At the r2SCAN level, Ba2Pt6SiSb (C2/m) shows an interband ε2 (3 eV) of 11 and an interband ε2 (5 eV) of 5.3.
According to MACE-MPA-0 (machine-learned potential), W2AlNi (Pmm2) (remark: without LO-TO splitting) has a highest zone-center phonon of 268 cm-1.
At the r²SCAN+rVV10 level, Sr2ScHfAs4 (P2/m) shows a field gradient Vzz (Sc) of 0.42 ×10²¹ V/m², a field gradient's asymmetry (Sc) of 0.85, a quadrupole coupling size (Sc) of 2.22 MHz, a highest NQR line (Sc) of 0.438 MHz, a field gradient Vzz (Hf) of -2.93 ×10²¹ V/m² and a field gradient's asymmetry (Hf) of 0.88.
According to r2SCAN, Nb7Ir6 (R-3m) has a permittivity at 633 nm (ε1) of 0.44 and a permittivity at 633 nm (ε2) of 36.